Calculated properties

barium vanadium sulfide (Cc, No. 9) was studied in r²SCAN, where its electron mass parallel to the b-axis equals 2.1 mₑ, its electron effective mass at 22° from the a axis equals 4.5 mₑ and its electron effective mass at 22° from the normal to the ab plane equals 6.1 mₑ.
La2MnAl3 (R-3m) was studied in r²SCAN, where its mean atomic volume equals 22.4 Å³ per atom.
Se8 Si1 V4 (F-43m, No. 216) was studied in GGA-PBEsol, where its min. optical phonon freq. at Γ (imag. as negative) equals 75.88 cm⁻¹.
Cr1 Ge1 K1 S3 (P21/m, No. 11) was studied in r²SCAN, where its absolute difference between majority- and minority-spin VBM energies equals 0.13 eV and its opposite-spin conduction band edge above the CBM equals 0.43 eV.
Within r²SCAN, UO2(H3PO2)(H2PO2)2 (P212121) is found to have a U 6d orbital occupancy per atom of 1.7, a DOS-weighted average of E − E_VBM over occupied U 6d states of -3.38 eV, a U 5f orbital occupancy per atom of 2.6, a DOS-weighted average of E − E_VBM over occupied U 5f states of -1.60 eV, a H 1s orbital occupancy per atom of 0.9 and a DOS-weighted average of E − E_VBM over occupied H 1s states of -4.28 eV.
O6 Pd1 Se2 (P21/c, No. 14) (at T = 300 K) was studied in r²SCAN, where its frequency at which the normalised accumulated lattice thermal conductivity reaches 50% equals 50 cm⁻¹ and its frequency at which the normalised accumulated lattice thermal conductivity reaches 90% equals 132 cm⁻¹.
Al4 Co1 Fe3 (P4/mmm, No. 123) (j: 0.65, double counting: fixed, bands: pbesol, kelvin: 600) was studied in PBEsol+DMFT at 600 K with J = 0.65 eV and a fixed double counting, where its magnetic-ion share of the DMFT DOS at the gap edge where that share is smaller (0 if gapless or if a wide band sets the gap) equals 0.00 %.
C19H16O2 (P21) was studied in r2SCAN+rVV10, where its mean C Bader volume equals 10.7 Å^3, its mean H Bader volume equals 6.5 Å^3 and its mean O Bader volume equals 16.1 Å^3.
Within r2SCAN+rVV10, As2 S1 Te2 (R-3m, No. 166) is found to have an As phonon band center of 119 cm⁻¹, a Te phonon band center of 102 cm⁻¹ and a S phonon band center of 169 cm⁻¹.
Within r²SCAN, Au3 Fe6 Ir2 Rh1 (C2/m, No. 12) is found to have an average nearest-neighbor distance around Rh (CN = 12) of 2.733 Å and an average nearest-neighbor distance around Ir (CN = 12) of 2.710 Å.
When KMnF3 (Pnma) is measured, the Néel temperature is 88 K. When KMnF3 (Pm-3m) is measured, the Curie-Weiss temperature is -158 K. Within r2SCAN+U, orthorhombic potassium manganese trifluoride (Pnma, No. 62) is found to have a critical temperature for antiferromagnetic order of 82 K, a T_MF of 116 K, a paramagnetic Curie temperature θ_p of -125 K, a magnon bandwidth of 12 meV and a maximum magnon velocity of 4.4 km s⁻¹.
Mn1 O8 Sb1 Ti2 (Cmmm, No. 65) was studied in r2SCAN+U, where its average electron effective mass equals 2.70 mₑ.
Cl1 I5 Mn2 (Pm, No. 6) was studied in r2SCAN+U+rVV10, where its mean atomic volume equals 34.0 Å³ per atom.
BiMn2O5 (Pbam) (at 300 K) was studied in r2SCAN+U, where its a-axis lattice thermal conductivity equals 4.5 W/m-K, its b-direction phonon thermal conductivity k_ph equals 5.9 W/m-K and its c-axis lattice thermal conductivity equals 5.9 W/m-K.
Within r2SCAN+rVV10, Ra1 Se2 Sr1 (R-3m, No. 166) is found to have a mean atomic volume of 34.7 Å³ per atom.
Neutral Va_V in C1 Rh1 V2 (P63/mmc, No. 194) (μ_V at the V-rich limit) was studied in r²SCAN, where its E_f (unrelaxed) equals 4.01 eV and its ΔM_net equals 0.0 μB.
Within GGA-PBEsol, Bi1 Li2 O4 Sb1 (P2/m, No. 10) (remark: doubtful) is found to have a relative permittivity ε_r (electronic contribution, averaged over directions) of 6.585 and a mean long-wavelength refractive index of 2.566.
Within r2SCAN+rVV10, Ag2 As1 P1 Se4 (P1, No. 1) is found to have an E_above_hull of 87 meV atom⁻¹, an atomization energy per atom of 3.03 eV/atom and a calculated density of 5.17 g cm⁻³.
Pd4AuIn (C2/m) (+0.8% biaxial strain in the (001) plane) was studied in GGA-PBEsol, where its mean atomic volume equals 15.7 Å³ per atom.
quartz-type boron phosphate (P3121, No. 152) was studied in r²SCAN, where its B 2p orbital occupancy per atom equals 1.1, its DOS-weighted average of E − E_VBM over occupied B 2p states equals -6.84 eV, its P 3p orbital occupancy per atom equals 1.1, its DOS-weighted average of E − E_VBM over occupied P 3p states equals -6.07 eV, its O 2p orbital occupancy per atom equals 5.0 and its DOS-weighted average of E − E_VBM over occupied O 2p states equals -3.28 eV.
N_O in scheelite-type potassium pertechnetate (I41/a, No. 88) was studied in r2SCAN with HSE06 band edges, where its emission linewidth at 300 K for electron capture by the 0 charge state equals 0.57 eV.
PbFCl-type lanthanum fluoride selenide (P4/nmm, No. 129) was studied in r²SCAN, where its mean atomic volume equals 20.6 Å³ per atom.
Within GGA-PBEsol, Au1 Ga2 Re1 (Pmma, No. 51) is found to have a calculated electronic band gap of 0.00 eV.
Within vdW-DF-cx, Ga2 Mg3 Sr1 (P6/mmm, No. 191) is found to have a mean atomic volume of 24.1 Å³ per atom.